Ca3Pd2In3Ge in P-62m, hexagonal by DFT-r2SCAN => electrons per atom (filled shells, Ge 4s) 1.5, band centre from the Fermi level (filled shells, Ge 4s) -8.36 eV, electrons per atom (filled shells, Ge 4p) 3.1, band centre from the Fermi level (filled shells, Ge 4p) -3.06 eV
TlIn2Ga3I6 in C2/m by r2SCAN+rVV10 => electrons per atom (filled shells, Ga 4s) 2.0, band centre from the valence band top (filled shells, Ga 4s) -4.13 eV, electrons per atom (filled shells, Ga 4p) 1.1, electrons per atom (filled shells, I 5p) 5.1, band centre from the valence band top (filled shells, I 5p) -2.81 eV
Na5Bi(P2O7)2 in P-1, triclinic by DFT-r2SCAN => electrons per atom (filled shells, Bi 6s) 1.8, band centre from the valence band top (filled shells, Bi 6s) -7.81 eV, electrons per atom (filled shells, Bi 6p) 1.2, band centre from the valence band top (filled shells, Bi 6p) -4.26 eV, electrons per atom (filled shells, P 3p) 1.1, band centre from the valence band top (filled shells, P 3p) -4.95 eV
Sr2PdCuN in P4/mmm, tetragonal by DFT-r2SCAN => electrons per atom (filled shells, Pd 4d) 9.8, band centre from the Fermi level (filled shells, Pd 4d) -2.26 eV, electrons per atom (filled shells, Cu 3d) 9.5, band centre from the Fermi level (filled shells, Cu 3d) -3.24 eV, electrons per atom (filled shells, N 2p) 4.7, band centre from the Fermi level (filled shells, N 2p) -2.95 eV